Calculated properties

We ran r²SCAN+rVV10 on ZnTe (10-10) [P6422] (terminated by half a layer of Zn2Te2, with ZnTe beneath) and found that its E_surf is 0.41 J/m². Experiment gives ZnTe (F-43m) a surface energy of 0.56 J/m² ((110) face, fracture energy, fracture experiments). When Ba2GeSe2S2 (010) [P21/m] (Se-terminated, with Ba2GeS2 beneath) is calculated with r²SCAN+rVV10, the E_surf is 0.43 J/m². We ran HSE06 on ordered GaP0.5Sb0.5 (11-20) [P3m1] (4.1 Å slab) (remark: doubtful: it includes the strain energy of another functional's geometry) and found that its E_surf is 0.38 J/m². We ran r²SCAN+D3(BJ)+SOC on LuH2O2Cl (010) [P21/m] (3.5 Å slab) (remark: doubtful: it includes the strain energy of another functional's geometry) and found that its E_surf is 0.50 J/m². When PdNiAs (10-11) [P-62m] (NSP calculation) is calculated with r2SCAN, the E_surf is 1.02 J/m². We ran r2SCAN on ZnPt4Si3 (11-1) [Pm] and found that its E_surf is 1.58 J/m². We ran r2SCAN on AlFe2Ge (301) [I4/mmm] and found that its E_surf is 1.19 J/m². When the (001) surface of Ba2YAg5S6 [C2/m] is calculated with r2SCAN (remark: may be polar), the E_surf is 0.62 J/m². We ran r2SCAN on ScCl (0001) [R-3m] and found that its E_surf is 0.03 J/m². When the (100) surface of Pr2C2I [C2/c] is calculated with r²SCAN+rVV10, the E_surf is 0.55 J/m². When Er2TeS2 (010) [Immm] is calculated with r²SCAN+rVV10, the E_surf is 0.59 J/m².